r²SCAN gives intermetallic Sc2Co3Ga4 in Fmmm, #69 a mean Bader basin volume (Sc) of 11.1 Å³, a mean Bader basin volume (Co) of 14.3 Å³ and a mean Bader basin volume (Ga) of 17.3 Å³.
r²SCAN+rVV10 gives Sr3Ni4 in P-3m1 (remark: the magnetic order is undecided) a largest atomic moment of 0.39 μB, a magnetisation of 0.03 T, a size of the spin polarisation at Fermi level of 30 % and a lead of parallel spins over the best other order of -1 meV per magnetic atom.
r²SCAN predicts that the (101) facet of MgIn2S4 (magnesium indium sulfide) in I-42m, #121 has a surface energy of 0.6 J/m2.
HSE12 gives LiCu2BiS4 in I-42m (remark: without LO-TO splitting) a highest zone-center phonon frequency of 382 cm-1.